Simulation summary

At the PBEsol level, MnCoN<sub>2</sub> [P-4m2] (2/2 superlattice) shows a ΔE<sub>f</sub> of -0.3 eV atom⁻¹.
At the r2SCAN level, TiNi<sub>2</sub>B<sub>4</sub> [Immm] shows an interband contribution to ε<sub>2</sub> at 0.5 eV of 41, an interband contribution to ε<sub>2</sub> at 0.75 eV of 33, an interband contribution to ε<sub>2</sub> at 1 eV of 27, an interband contribution to ε<sub>2</sub> at 1.25 eV of 25, an interband contribution to ε<sub>2</sub> at 1.5 eV of 28 and an interband contribution to ε<sub>2</sub> at 2 eV of 23.
According to r2SCAN+U, Ni<sub>2</sub>PdF<sub>6</sub> [P4<sub>2</sub>/mnm] has an average QTAIM atomic volume of Ni of 8.9 Å3, an average QTAIM atomic volume of Pd of 14.6 Å3 and an average QTAIM atomic volume of F of 12.7 Å3.
At the HSE06 + SOC level, conduction electrons in silver copper sulfide [Pnma] shows a Seebeck coefficient α for a doping density of 1e+18/cm³ at 300 K of -440 μV/K, a Seebeck coefficient α for a doping density of 1e+19/cm³ at 300 K of -247 μV/K, a Seebeck coefficient α for a doping density of 1e+20/cm³ at 300 K of -96 μV/K and a Seebeck coefficient α for a doping density of 1e+21/cm³ at 300 K of -66 μV/K.
According to r2SCAN, Ag2HfF7 [C2/c] has a density of 7.35 g/cm³.
At the r2SCAN+rVV10 level, SbH<sub>3</sub>C<sub>2</sub>O<sub>4</sub>F<sub>6</sub> [Cc] shows a cell volume per atom of 11 A^3/atom.
According to r2SCAN, Sr2PbO4-type cadmium stannate has a ΔE<sub>f</sub> of -1.5 eV atom⁻¹.
At the r2SCAN+rVV10 level, SrCdSn<sub>2</sub>Cl<sub>8</sub> [P-1] shows a principal EFG component V<sub>zz</sub> at the Sr site of 4.62 ×10²¹ V/m², a η<sub>Q</sub>(Sr) of 0.55, a Sr quadrupolar coupling magnitude of 34.1 MHz, a highest zero-field quadrupole resonance frequency of the Sr nuclei of 5.54 MHz, a principal EFG component V<sub>zz</sub> at the Cd site of -2.27 ×10²¹ V/m² and a η<sub>Q</sub>(Cd) of 0.49.